First-principles data

compound, symmetry, functional, result
tetragonal U₂KCsO₇, "P4/mmm, tetragonal", DFT (r2SCAN), electron effective mass in the ab plane 31 m_e
orthorhombic CuBaH₃, "Cmc2₁, orthorhombic", DFT (r2SCAN), me* along b 0.89 m_e; electron effective mass along the c axis 1.3 m_e; effective electron mass in the a direction 1.7 m_e
trigonal HoSrTlCl₆, "P3̄1c, trigonal", r2SCAN+rVV10, electron effective mass in the ab plane 2.3 m_e; electron effective mass along the c axis 1.1 m_e
monoclinic C₁₄H₁₉NO, "Pc, monoclinic", r2SCAN+rVV10, effective electron mass in the a direction 1.2 m_e; out-of-plane (⊥ ab) electron effective mass m* 12 m_e; me* along b 14 m_e
orthorhombic FrH₂Cl, "Pmmn, orthorhombic", r2SCAN+rVV10, effective electron mass in the a direction 0.36 m_e; me* along b 0.39 m_e; electron effective mass along the c axis 1.1 m_e
TlMoCl5, P-1, r2SCAN+U+rVV10, effective mass of electrons at an angle of 3° to the crystallographic b axis 0.64 m_e; electron mass 6° off the [101̄] direction 3.0 m_e; electron mass 20° off the [11̄1] direction 11 m_e
CaAl4O7, C2/c, DFT (r2SCAN), electron effective mass at 39° from the normal to the bc plane 0.46 m_e; me* along b 0.46 m_e; electron m* at 39° relative to the c axis 0.47 m_e
triclinic C₈H₈Cl₂O₄S, "P1̄, triclinic", r2SCAN+rVV10, electron effective mass at 13° from the a axis 4.7 m_e; electron mass 11° off the [11̄1̄] direction 8.4 m_e; electron mass 26° off the [011̄] direction 34 m_e
monoclinic SrEuCN₂Br₂, "Cm, monoclinic", DFT (r2SCAN), me* along b 0.38 m_e; electron mass 16° off the [101] direction 0.51 m_e; electron effective mass along [101̄] 0.76 m_e
monoclinic BiBaSe₃, "C2/m, monoclinic", r2SCAN+rVV10, me* along b 0.066 m_e; electron effective mass at 4° from the normal to the bc plane 1.7 m_e; electron m* at 4° relative to the c axis 3.2 m_e
monoclinic V₂Ac₃LiO₉, "C2, monoclinic", r2SCAN+U, me* along b 0.94 m_e; effective mass of electrons at an angle of 23° to the normal of the ab plane 8.7 m_e
orthorhombic SnAl₄Te₇, "Pmn2₁, orthorhombic", r2SCAN+rVV10, electron effective mass along the c axis 0.39 m_e; me* along b 2.7 m_e; effective electron mass in the a direction 2.9 m_e
trigonal RbTaP₂O₈, "P3̄, trigonal", DFT (r2SCAN), electron effective mass in the ab plane 1.8 m_e
orthorhombic MnSr₂As₂, "Cmc2₁, orthorhombic", r2SCAN+rVV10, effective electron mass in the a direction 0.30 m_e; electron effective mass along the c axis 0.95 m_e; me* along b 1.0 m_e
orthorhombic Hf₂La₃O₄N₃, "Imm2, orthorhombic", DFT (r2SCAN), me* along b 0.67 m_e; effective electron mass in the a direction 1.4 m_e; electron effective mass along the c axis 4.3 m_e
orthorhombic CoNa₃H₆, "Pnma, orthorhombic", DFT (r2SCAN), me* along b 0.57 m_e; effective electron mass in the a direction 0.80 m_e; electron effective mass along the c axis 1.8 m_e
Ca3Si2P4, P21/c, DFT (r2SCAN), electron effective mass at 7° from the normal to the bc plane 0.35 m_e; electron m* at 7° relative to the c axis 0.60 m_e; me* along b 1.1 m_e
monoclinic NpPbTlBr₆, "Cc, monoclinic", r2SCAN+rVV10, me* along b 14 m_e; effective electron mass in the a direction 25 m_e
Cs4Y3NpSe8, R-3m, r2SCAN+rVV10, electron effective mass in the ab plane 0.48 m_e; electron effective mass along the c axis 0.62 m_e
Cu3TaTe3S, R3m, r2SCAN+rVV10, electron effective mass in the ab plane 0.98 m_e; electron effective mass along the c axis 1.2 m_e
monoclinic PuHgAc₂O₈, "P2/m, monoclinic", DFT (r2SCAN), electron effective mass at 6° from the a axis 10 m_e
orthorhombic CsBBr₄, "Cmcm, orthorhombic", r2SCAN+rVV10, me* along b 1.5 m_e; effective electron mass in the a direction 2.1 m_e; electron effective mass along the c axis 2.5 m_e
TlUSe2Cl, P21/m, r2SCAN+rVV10, me* along b 3.3 m_e; electron mass 3° off the [101] direction 13 m_e
C11H24BrNO2, P-1, r2SCAN+rVV10, electron effective mass at 3° from the a axis 3.8 m_e